[DFT-r2SCAN] TiNb2Si6 (space group C222): volume of the conventional unit cell = 258.7 Å³, number of atoms in the cell = 18
[DFT-HSE06] Nd2Ta2O7Cl2 (space group C2/m): volume of the conventional unit cell (Z = 2) = 382.5 Å³, volume per atom = 14.71 Å³
[DFT-r2SCAN] NaZr6Co2Ni2As7 (space group P-6m2): volume of the conventional unit cell = 333.5 Å³, number of atoms in the cell = 18
[optB88-vdW] Rb2KTcO4 (space group I-4): volume of the conventional unit cell (Z = 2) = 319.2 Å³, volume per atom = 19.95 Å³